First-principles data

Formula & Symmetry & System & Theory & HSE06 driving force for photocatalytic H₂ evolution at pH 7 [eV] & OER driving force of photogenerated holes at pH 7 from HSE06 [eV] & min(HER margin, OER margin) at pH = 7 from HSE06 [eV] \\
\hline
trigonal strontium niobium oxide Sr$_{5}$Nb$_{4}$O$_{15}$ (0001) surface & P-3c1, #165 & atoms: as cut, against: water & band alignment (HSE06, as a correction to r²SCAN+rVV10) & 3.87 & -0.70 & -0.70 \\